DFT results

* Cd1 Ni2 O6 Te1 in R3, No. 146: r2SCAN+DMFT at 600 K DMFT fractional weight of one magnetic ion species in the states at the poorer gap edge 0.00 %